1. HfZn4 in I4/m: DFT-r2SCAN surface energy of the most stable facet and termination 0.75 J/m2, work function Φ for the most stable facet and termination 4.31 eV